| Compound | Functional | Remark | Hole barrier from the lower sheet into the upper [eV] |
|---|---|---|---|
| InSe/ZrSe₂ bilayer | r2SCAN+rVV10 with HSE06 band edges | this method failed a lab check: barrier for holes | 0.485 |
| PtSeTe on WSi2N4 | r2SCAN+rVV10 with HSE06 band edges | this method failed a lab check: barrier for holes | -0.938 |
| HfS₃/WSeTe bilayer | r2SCAN+rVV10 with HSE06 band edges | unreliable, as it has next to no gap; this method failed a lab check: barrier for holes | 1.84 |
| PtSTe on In2Se3-oct | r2SCAN+rVV10 with HSE06 band edges | unreliable, as it has next to no gap; this method failed a lab check: barrier for holes | -1.600 |
| HfSe3 on SnS2 | r2SCAN+rVV10 with HSE06 band edges | this method failed a lab check: barrier for holes | -1.643 |
| HfSeS/ZrSe₂ bilayer | r2SCAN+rVV10 with HSE06 band edges | this method failed a lab check: barrier for holes | 0.156 |
| InOCl on HfSe3 | r2SCAN+rVV10 with HSE06 band edges | this method failed a lab check: barrier for holes | 3.04 |